Calculated properties

| Formula | Space group | Case | expt. | Method | Remark | Result |
|---|---|---|---|---|---|---|
| Ga8PAs3Sb4 | R3m | - | - | PET-MAD-S 1.6 (machine-learned potential) | without LO-TO splitting | highest Γ-point phonon frequency 355 1/cm |
| SrIrCuAl₅ | Imm2, #44 | - | - | r²SCAN | - | Sr-site Vzz 6.76 ×10²¹ V/m²; EFG asymmetry parameter η at the Sr site 0.21; magnitude of e²qQ/h at the Sr site 49.8 MHz; highest NQR transition frequency for Sr 8.28 MHz; Cu-site Vzz 1.08 ×10²¹ V/m²; EFG asymmetry parameter η at the Cu site 0.45 |
| Ba₅Re₃O₁₅Cl | P6₃cm, #185 | v_O center, site 12d at 0.13 0.39 0.94 | - | r2SCAN with HSE06 band edges | further charges may be stable | ZPL energy for hole capture by the +1 charge state 2.22 eV; Franck–Condon shift for hole capture at charge +1 1.29 eV; ⟨ħω⟩ (h⁺ capture, initial q = +1) 50 meV; Huang–Rhys factor (lower bound) for hole capture in the +1 charge state 26.0; classical NMP hole-capture barrier (initial charge state +1) 0.16 eV; PL peak position for radiative hole capture by the +1 charge state 0.92 eV |
| rhombohedral barium titanate | R3m, #160 | Crᵢ center | - | HSE | - | E(6+/5+) - E_VBM 0.12 eV; E_CBM - E(6+/5+) 4.08 eV; E(5+/3+) - E_VBM 0.69 eV; E_CBM - E(5+/3+) 3.51 eV; E(3+/2+) - E_VBM 1.68 eV; E_CBM - E(3+/2+) 2.52 eV |
| Ca₂Pd₂Si | C2/c, #15 | - | - | r²SCAN | - | Ca-site Vzz 3.31 ×10²¹ V/m²; EFG asymmetry parameter η at the Ca site 0.76; magnitude of e²qQ/h at the Ca site 3.26 MHz; highest NQR transition frequency for Ca 0.656 MHz; Pd-site Vzz 13.4 ×10²¹ V/m²; EFG asymmetry parameter η at the Pd site 0.73 |
| LaSc2Fe | P4/mmm | - | - | r²SCAN | - | 5d orbital population per La atom (occupied states) 2.6; La 5d-band center vs. EF (occupied states) -0.99 eV; 4f orbital population per La atom (occupied states) 0.1; La 4f-band center vs. EF (occupied states) -0.58 eV; 3d orbital population per Sc atom (occupied states) 1.8; Sc 3d-band center vs. EF (occupied states) -1.20 eV |
| La₃Zn₄Al₄ | Immm, #71 | - | - | r²SCAN | metallic, and in good metals electrons carry most of the heat | B/G ratio 1.62; longitudinal sound velocity 4.86 km/s; transverse sound velocity 2.83 km/s; mean acoustic wave velocity 3.14 km/s; θD 332 K; minimum phonon thermal conductivity 0.74 W/m-K |
| glassy 40.8ZrO₂–36.6HfO₂–17.8TiO₂–4.7La₂O₃ (mol%) | - | - | - | r2SCAN+rVV10 | a learned potential made the glass | electronic dielectric constant εel 4.63; static permittivity εs 23.6 |
| RbBiHg₂Br₈ | P-1, #2 | - | - | r2SCAN+rVV10 | - | E_hull 47 meV per atom; cohesion energy 2.24 eV per atom; ρ 5.34 g cm⁻³; formation energy with SOC -0.814 eV per atom |
| Na2PbMnCl6 | R3 | - | - | r2SCAN+U+rVV10 | - | energy separation to the next valence band of the same spin 0.12 eV |
| Hf3Ag2In3 | Immm | - | - | r²SCAN | - | CIELAB lightness L* 78; colour parameter a* 1; b* 1; C*ab 1 |
| Bi₅Cu₂O₁₂ | C2/m, #12 | - | - | r²SCAN | - | modulus of rigidity 47.2 GPa; Young modulus 127 GPa; Poisson ratio 0.34; ρ 8.91 g cm⁻³; inverse volume compressibility 134 GPa; universal anisotropy 0.51 |
| Ce₃Ru₂In₃ | C2/m, #12 | - | - | r²SCAN | - | plasma frequency ωp 2.13 eV; root mean square (RMS) electron velocity on the Fermi surface 2.51 ×10⁵ m/s; figure of merit ρ0λ 30.0 ×10⁻¹⁶ Ω m²; minimum plasma frequency 1.73 eV; Drude plasma energy (maximum over directions) 2.71 eV; ρλ along the most favorable axis 19.8 ×10⁻¹⁶ Ω m² |
| Hf₅ZrCo₆ | Immm, #71 | - | - | r²SCAN | - | mean Bader basin volume V_Bader of Hf 14.2 Å³; mean Bader basin volume V_Bader of Zr 14.0 Å³; mean Bader basin volume V_Bader of Co 17.9 Å³ |
| Ag2Ga2Bi | I4/mmm | - | - | r²SCAN | - | Bi-site Vzz -9.10 ×10²¹ V/m²; EFG asymmetry parameter η at the Bi site 0.00; magnitude of e²qQ/h at the Bi site 92.8 MHz; highest NQR transition frequency for Bi 15.5 MHz |
| Ga₂Nb₃S₆ | R32, #155 | - | - | r2SCAN+rVV10 | - | unscreened Drude plasma energy 2.22 eV; minimum Drude plasma frequency over polarization directions 0.38 eV; lowest volume plasmon energy Ep 20.23 eV; percentage of solar radiation absorbed by an opaque slab 66 %; daylight transmission at 10 nm thickness 36 %; bandwidth of hyperbolic dispersion 0.34 eV |
| HfNiPtAl | F-43m, #216 | - | - | r²SCAN | - | 3p orbital population per Al atom (occupied states) 2.5; Al 3p-band center vs. EF (occupied states) -3.93 eV |
| V₂CuSb₃ | P-4m2, #115 | - | - | r²SCAN | - | V-site Vzz -3.15 ×10²¹ V/m²; EFG asymmetry parameter η at the V site 0.46; magnitude of e²qQ/h at the V site 3.97 MHz; highest NQR transition frequency for V 0.831 MHz; Cu-site Vzz 0.24 ×10²¹ V/m²; EFG asymmetry parameter η at the Cu site 0.00 |
| Mg₃Cr₂Si₃O₁₂ | Ia-3d, #230 | - | - | r2SCAN+U | - | √⟨u²⟩ per Cartesian component for Mg at 298 K 0.104 Å; √⟨u²⟩ per Cartesian component for Cr at 298 K 0.057 Å; √⟨u²⟩ per Cartesian component for Si at 298 K 0.060 Å; √⟨u²⟩ per Cartesian component for O at 298 K 0.077 Å |
| cubic Cs3Sb | Fm-3m | - | density = 4.4 g/cm³ (cubic) | r2SCAN+rVV10 | - | E_hull 5 meV per atom; cohesion energy 1.86 eV per atom; ρ 4.61 g cm⁻³; formation energy with SOC -0.575 eV per atom |
| La₂Pd₃Zn₄In | P-4m2, #115 | - | - | r²SCAN | - | C11 104 GPa; C12 78.0 GPa; C13 85.5 GPa; C33 115 GPa; C44 30.2 GPa; C66 11.9 GPa |
| Ba4AuTe3 | Pmmm | - | - | r2SCAN+rVV10 | - | log-log slope of magnetic moment versus volume 0.55; inverse volume compressibility 30.9 GPa |
| KLa₂NbO₆ | R3, #146 | - | - | MACE-MPA-0 (machine-learned potential) | without LO-TO splitting | highest Γ-point phonon frequency 640 1/cm |
| CaZrIr | P4/nmm, #129 | - | - | r²SCAN | - | reflectance at 450 nm 31 %; reflectance at 550 nm 38 %; reflectance at 633 nm 47 %; reflectance at 650 nm 50 % |